Computed values

compound  symmetry  method  unit-cell volume (Z = 2) [Å³]
orthorhombic Au₂NaPSe₄  I222, orthorhombic  r²SCAN+rVV10  402.2